DFT results

Ce₅V₂O₁₂ (C2/m) | r²SCAN+U | volume 14 Å³ per atom